First-principles data

compound; space group; theory; unscreened plasma energy of free electrons [eV]; least unscreened plasma energy over polarisations [eV]; lowest plasmon [eV]; plasmonic quality −ε1/ε2 at 633 nm; sunlight absorbed by an opaque piece [%]; daylight through a 10 nm film [%]
RhNb2Ti2; I4/mmm; r²SCAN; 5.27; 3.07; 10.99; 0.37; 33; 18
PtMo2Hf3; P-3m1; r²SCAN; 4.53; 4.17; 13.88; 0.17; 38; 20